Calculated properties

compound, space group, method, photon-energy span of the optically clear window above the lowest-lying plasmon mode [eV], photon-energy span of the hyperbolic band [eV], metric chroma (C*), L* value, redness (a*), b*
C6 Ca2 Y1, C2/m, r²SCAN, 1.52, 1.09, 23, 44, 15, 17